Simulation summary

ScTiCuGa [F-43m, cubic] was studied in DFT-r2SCAN, where its imaginary part of the dielectric constant due to interband transitions at 3 eV equals 12 and its imaginary part of the dielectric constant due to interband transitions at 5 eV equals 8.4.